First-principles data

DFT (r2SCAN) gives cubic LaYGa₂ (space group Fm3̄m) a D(EF) of 0.42 per eV per atom. DFT (r2SCAN) predicts that ScAu3Al (space group C2/m) has a D(EF) of 0.23 per eV per atom.